First-principles data

DFT (PBEsol) run on YTiWIr₂ [I4̄m2, No. 119] finished: unit cell volume (10 atoms) = 189.5 Å³
hybrid DFT (HSE06) run on In₄PN₂Sb [Pm, No. 6] finished: unit cell volume = 172.1 Å³, number of atoms in the cell = 8
PET-OMAD-S (machine-learned potential) run on Ga₄As₃Sb [Cm, No. 8] finished: unit cell volume = 385.4 Å³, number of formula units Z = 2
DFT (r2SCAN) run on SrNi₂In₃ [P6/mmm, No. 191] finished: unit cell volume = 370.6 Å³, number of atoms in the cell = 18
r2SCAN+rVV10 run on BaMnSi [P4/nmm, No. 129] finished: unit cell volume (Z = 2) = 152.9 Å³, volume per atom = 25.49 Å³
DFT (PBEsol) run on ordered Sc₀.₇₅Al₀.₂₅N [I4/mmm, No. 139] finished: unit cell volume (16 atoms) = 168.6 Å³
r2SCAN+rVV10 run on indium sesquitelluride [P6₁, No. 169] finished: unit cell volume = 1079 Å³, number of atoms in the cell = 30
DFT (r2SCAN) run on Mg₄CuAg₃Sb₄ [I4̄c2, No. 120] finished: unit cell volume (48 atoms) = 1042 Å³, volume per atom = 21.71 Å³
MACE-MPA-0+D3(BJ) (machine-learned potential) run on GaAl₂P₃ [I4̄m2, No. 119] finished: unit cell volume (Z = 2) = 242.4 Å³, volume per atom = 20.20 Å³
r2SCAN+rVV10 run on Mg₃TeSe₂ [Imm2, No. 44] finished: unit cell volume = 339.6 Å³, number of formula units Z = 2, volume per atom = 28.30 Å³
PET-OMAD-S (machine-learned potential) run on ordered Al₀.₅Ga₀.₅P [P3m1, No. 156] finished: unit cell volume (4 atoms) = 81.21 Å³
PET-MAD-S 1.6 (machine-learned potential) run on Pt₄Sb [I4/m, No. 87] finished: unit cell volume (Z = 2) = 164.2 Å³
HSE06+D3 run on AgCuCdGeSe₄ [I4̄, No. 82] finished: unit cell volume = 380.2 Å³, number of atoms in the cell = 16
r2SCAN0 run on BaMgO₂ [P3₁21, No. 152] finished: unit cell volume (Z = 3) = 200.8 Å³
DFT (r2SCAN) run on CaNiSb [P2₁3, No. 198] finished: unit cell volume = 277.3 Å³, number of formula units Z = 4
SevenNet-l3i5 (machine-learned potential) run on Sc₃PdSn₂ [P4/mmm, No. 123] finished: unit cell volume = 129.0 Å³, number of atoms in the cell = 6, volume per atom = 21.51 Å³
PBE0 run on Ca₂LaAgF₈ [I4/mmm, No. 139] finished: unit cell volume = 356.9 Å³, number of atoms in the cell = 24
r2SCAN+U run on Np₂O(PO₄)₂ [Cmce, No. 64] finished: unit cell volume = 808.6 Å³, number of formula units Z = 4
DFT (r2SCAN) run on MnGaN2 [Pna21] finished: unit cell volume (16 atoms) = 184.2 Å³
non-SCC DFTB (tight binding) run on silicon(IV) oxide [P6₄22, No. 181] finished: unit cell volume = 117.2 Å³, number of atoms in the cell = 9, volume per atom = 13.02 Å³
DFT (r2SCAN) run on AgAu₇Ga₂ [I4/mmm, No. 139] finished: unit cell volume (Z = 2) = 364.6 Å³, volume per atom = 18.23 Å³
DFT (r2SCAN) run on LiTiIrSi [F4̄3m, No. 216] finished: unit cell volume (Z = 4) = 211.6 Å³
PET-MAD-S 1.6+D3(BJ) (machine-learned potential) run on Li₄AsH [I4₁/a, No. 88] finished: unit cell volume (Z = 4) = 351.5 Å³
DFT (r2SCAN) run on ZrVGe₂ [P2₁/m, No. 11] finished: unit cell volume (8 atoms) = 137.5 Å³
r2SCAN+rVV10 run on K2AgAsCl6 [I4/m] finished: unit cell volume = 515.8 Å³, number of formula units Z = 2, volume per atom = 25.79 Å³
rev-vdW-DF2 run on K₂EuGeSe₅ [P2₁/c, No. 14] finished: unit cell volume (Z = 4) = 1032 Å³
LAK run on SiGeO₄ [C222₁, No. 20] finished: unit cell volume = 343.1 Å³, number of formula units Z = 4
DFT (PBE) run on TiCoAl₂ [I4/mmm, No. 139] finished: unit cell volume = 111.5 Å³, number of atoms in the cell = 8
PBEsol+D3(BJ) run on NaCdHBr2 [Pmmm] finished: unit cell volume = 105.6 Å³, number of formula units Z = 1
rVV10 run on C₁₆H₁₆N₂S₄ [P1̄, No. 2] finished: unit cell volume = 401.5 Å³, number of atoms in the cell = 38, volume per atom = 10.57 Å³
r2SCAN+D3(BJ) run on ZrSnSe₂Te₂ [P2/m, No. 10] finished: unit cell volume (Z = 1) = 178.0 Å³
DFT (r2SCAN) run on NaIrS₂ [P3̄m1, No. 164] finished: unit cell volume = 71.79 Å³, number of formula units Z = 1